DFT results

r²SCAN+U shifted to the HSE06 gap gives Ba2YV2F11 [P3_2] a static refractive index n(0) of 1.56, a high-frequency dielectric constant of 2.43, a n(589 nm) of 1.57, a Δn (long-wavelength limit) of 0.003, a birefringence (λ = 589 nm) of 0.004 and an Abbe number of 65.